According to r²SCAN, the C2HfTa(10-14) surface (R-3m) (remark: on (10−14), next to C, Hf and Ta, at a higher saddle than the lowest, with the bond at 1.49 Å) has an energy of the N2 dissociation transition state with the r2SCAN functional of 2.540 eV.

According to HISS, palladium substituting for rhodium (Pd(Rh)) (site 2 of 3) in As3GaLa2Rh4 (C222) (1 out of 12) has a DOS within ~0.4 eV of E_F of 0.391 states/eV per atom.